Computed values

PbKAs [#186] | GGA-PBE | total spin moment: 0.00 μB per formula unit
Os2VAl [P4/mmm] | r2SCAN meta-GGA | magnetic moment per formula unit: 0.00 μB
TaTe4 [#130] | r2SCAN+rVV10 | total magnetic moment: 0.00 μB per formula unit
FeCa2O4 [#14] | r2SCAN+U (remark: the magnetic order is undecided) | total magnetic moment per formula unit: 4.00 μB
ScTlRb2Br6 [#225] | r2SCAN+rVV10 | magnetic moment: 0.00 μB/formula unit
MnCl3 [#153] | rVV10 (remark: not the ground state) | magnetic moment: 4.0 μB/formula unit
Hg2As3Cl [#15] | r2SCAN+rVV10 | total spin moment per formula unit: 0.00 μB
CuICl [#14] | r2SCAN+rVV10 | total spin moment: 0.00 μB per formula unit
VNaFr2F6 [#12] | r2SCAN+U | magnetic moment: 2.0 μB/formula unit
PbFe2Ba3Se9 [#164] | r2SCAN meta-GGA (remark: another spin order may be lower) | total magnetic moment: 7.23 μB/formula unit
Cs2Mn3O4 [Ibam] | r2SCAN+rVV10 | total spin moment: 0.00 μB per formula unit
RbNa3O8 [#139] | r2SCAN meta-GGA | magnetic moment: 4.00 μB per formula unit